Computed values

* lanthanum titanium trioxide in R-3c, #167: r2SCAN+U electron density of states mass 2.4 m_e, effective density of conduction states at 300 K 9.3e+19 per cm³, distance to the next conduction band of its spin 0.00 eV, hole mass 5.9 m_e, hole density of states mass 11 m_e, effective density of valence states at 300 K 9.3e+20 per cm³